## SrZnAsH [P4/nmm]
r2SCAN meta-GGA results
formation enthalpy: -0.79 eV per atom

## AgNpTiO6 [P-31c], 237Np Mössbauer spectrum
r2SCAN meta-GGA results
Np isomer shift relative to NpAl$_2$: -75 mm/s

## Tl$_2$Cr$_3$Se$_6$ [C2/m]
r2SCAN meta-GGA results
Tl 6s PDOS at E$_F$ (states/eV/Tl atom): 0.090
Tl 6p PDOS at E$_F$ (states/eV/Tl atom): 0.019
Cr 3d PDOS at E$_F$ (states/eV/Cr atom): 0.16
Se 4p PDOS at E$_F$ (states/eV/Se atom): 0.39

## monolayer gallium telluride contacted by zirconium silicon telluride
r2SCAN+rVV10 results
work per unit area to rigidly separate the interface: 0.242 J/m^2
interfacial spacing: 3.73 Å
WF of the contact: 4.88 eV
change in vacuum level upon adsorption of the 2D material: -0.0643 eV